First-principles data

Within r²SCAN, RhCaSr<sub>3</sub> (#12) is found to have an elastic constant (C46) of 0.9 GPa. ordered TaIrSn<sub>0.5</sub>Si<sub>0.5</sub> (#6) was studied in r²SCAN, where its nearest neighbours (Ta–Ir) equals 2.51 Å, its nearest neighbours (Ir–Si) equals 2.53 Å and its nearest neighbours (Ir–Sn) equals 2.63 Å. Imm2 Cu<sub>2</sub>GeTe<sub>3</sub>(010) covered by I4<sub>1</sub>/amd Sn(100) was studied in r²SCAN+rVV10, where its work of separation equals 0.514 J/m², its shortest distance across equals 2.68 Å and its contact potential equals -0.558 eV. Within r²SCAN, PaK<sub>2</sub>F<sub>6</sub> (#136) is found to have an electron mass (in the ab plane) of 8.5 m_e and an electron mass (along c) of 21 m_e. Pd<sub>3</sub>TaMg<sub>2</sub>Sb<sub>3</sub> (#9) was studied in r²SCAN, where its hole mass (along b) equals 0.54 m_e, its hole mass (at 3° from c) equals 0.61 m_e and its hole mass (at 3° from the normal to the bc plane) equals 0.71 m_e. AgBa<sub>3</sub>N (#221) was studied in PBEsol, where its density equals 5.44 g/cm³, its energy above competing phases equals 134 meV/atom and its states at Fermi level equals 0.89 per eV per atom. Cu<sub>Zn</sub> in calcite-type ZnCO<sub>3</sub> was studied in r²SCAN with HSE06 band edges, where its unpaired electrons (charge +1) equals 2, its unpaired electrons (charge 0) equals 1 and its unpaired electrons (charge -1) equals 0.00. Within HSE06 + spin-orbit coupling, valence-band holes in SnZnCu<sub>2</sub>S<sub>4</sub> (#112) is found to have a Seebeck coefficient at 300 K (doping 1e+18 per cm³) of 570 μV/K, a Seebeck coefficient at 300 K (doping 1e+19 per cm³) of 376 μV/K, a Seebeck coefficient at 300 K (doping 1e+20 per cm³) of 200 μV/K and a Seebeck coefficient at 300 K (doping 1e+21 per cm³) of 61 μV/K. MoTa<sub>2</sub>Si<sub>6</sub> (#21) was studied in r²SCAN, where its calculated band gap with spin-orbit coupling equals 0.00 eV. Within HSE06, Be<sub>6</sub>P<sub>3</sub>N (#206) is found to have a calculated band gap of 1.3 eV. TlIO<sub>4</sub> (#88) was studied in r²SCAN, where its rms displacement at 298 K (Tl, c) equals 0.158 Å, its rms displacement at 298 K (Tl, perpendicular to c) equals 0.171 Å, its rms displacement at 298 K (I, c) equals 0.140 Å, its rms displacement at 298 K (I, perpendicular to c) equals 0.140 Å, its rms displacement at 298 K (O, c) equals 0.173 Å and its rms displacement at 298 K (O, perpendicular to c) equals 0.177 Å. C<sub>O</sub> in KPO<sub>3</sub> (#14) (Wyckoff position 4e (0.16, 0.04, 0.14), at the chemical potential limit most favorable to the defect) was studied in r²SCAN with HSE06 band edges, where its formation energy with Fermi level in mid gap equals 3.82 eV. Within PBEsol, PdNb<sub>2</sub>Ta<sub>8</sub> (#12) (-0.8% [010] uniaxial strain) is found to have a volume of 17 Å³/atom. Mo<sub>2</sub>V<sub>5</sub> (#166) was studied in PBEsol, where its lowest optical phonon at the zone centre (negative if imaginary) equals 170.2 cm⁻¹. Within rMS-RPBEl, a (100) thin film of BiMgCa (film thickness ~9 Å, plane indexed on the ordered lattice, Sr replacing the outermost Ca atoms) is found to have a work function of 3.3 eV. Within r²SCAN+rVV10, RbAlN<sub>4</sub>H<sub>8</sub> (#85) is found to have a mean Bader basin volume (Rb) of 26.0 Å³, a mean Bader basin volume (Al) of 3.8 Å³, a mean Bader basin volume (N) of 18.0 Å³ and a mean Bader basin volume (H) of 3.4 Å³. Within r²SCAN+rVV10 with HSE06 band edges, Fm-3m HfC(100) on F-43m ZnS(110), fit 2 (remark: this method failed a lab check: a barrier's change between two metals on one substrate) is found to have an electron barrier of 1.54 eV and a hole barrier of 1.87 eV. Within HSEsol, scheelite-type WBaO<sub>4</sub> (#88) is found to have an elastic constant C33 of 87.1 GPa, an elastic constant C44 of 28.9 GPa and an elastic constant C66 of 38.3 GPa. Sr4PtTi3O12 (P4/m) was studied in r²SCAN, where its electron density of states mass equals 1.3 m_e, its effective density of conduction states at 300 K equals 3.6e+19 per cm³, its distance to the next conduction band equals 0.27 eV, its hole mass equals 3.1 m_e, its hole density of states mass equals 5.6 m_e and its effective density of valence states at 300 K equals 3.3e+20 per cm³. Within HSEsol, Al<sub>3</sub>RhCd<sub>2</sub> (#166) (at 10 GPa) is found to have a calculated band gap of 0.0 eV. Th<sub>3</sub>P<sub>4</sub> (#220) was studied in r²SCAN shifted to the HSE06 gap, where its direct absorption at 589 nm equals 41 per μm and its efficiency of an ideal solar cell 0.5 μm thick by direct absorption equals 18.6 %. Electrons in the conduction band of BeZn<sub>2</sub>O<sub>3</sub> (#44) was studied in HSE06 + spin-orbit coupling, where its Seebeck coefficient at 300 K (doping 1e+18 per cm³) equals -353 μV/K, its Seebeck coefficient at 300 K (doping 1e+19 per cm³) equals -168 μV/K and its Seebeck coefficient at 300 K (doping 1e+20 per cm³) equals -48 μV/K. Within r²SCAN, a (011)-oriented surface of Co<sub>4</sub>La<sub>2</sub>Ba<sub>2</sub>O<sub>11</sub> (#47) (half a plane of O termination above O, from the bulk band edges) is found to have a surface ionization energy of 4.9 eV. Within HSE06 + spin-orbit coupling, valence-band holes in WO<sub>2</sub>F<sub>2</sub> (#63) is found to have a Seebeck coefficient at 300 K (doping 1e+18 per cm³) of 656 μV/K, a Seebeck coefficient at 300 K (doping 1e+19 per cm³) of 457 μV/K, a Seebeck coefficient at 300 K (doping 1e+20 per cm³) of 259 μV/K and a Seebeck coefficient at 300 K (doping 1e+21 per cm³) of 74 μV/K.